DFT results

SevenNet-0+D3(BJ) (machine-learned potential) run on Hf5S6Se4 (Cm) finished: unit cell volume = 672.3 Å³, number of formula units Z = 2, volume per atom = 22.41 Å³
r2SCAN run on CaSnP2Se6 (Pc) finished: unit cell volume (20 atoms) = 518.6 Å³, volume per atom = 25.93 Å³